Calculated properties

r2SCAN+U predicts that LiMg4AlV4O10 (space group P21/m, no. 11) has a unit cell volume (40 atoms) of 376.4 Å³.